Formula; Symmetry; Case; Method; Remark; Seebeck coefficient at 600 K and a carrier concentration of 1e+18 cm⁻³ [uV/K]; Seebeck coefficient at 600 K and a carrier concentration of 1e+19 cm⁻³ [uV/K]; Seebeck coefficient at 600 K and a carrier concentration of 1e+20 cm⁻³ [uV/K]; Seebeck coefficient at 600 K and a carrier concentration of 1e+21 cm⁻³ [uV/K]
CsHS2O7; P-1; holes; r²SCAN+SOC; The holes are so heavy that they may hop rather than move in bands, which the calculation assumes; 785; 586; 388; 185
Ca₃Al₂As₄; C2/c; valence-band holes; r²SCAN+SOC; -; 471; 278; 116; 37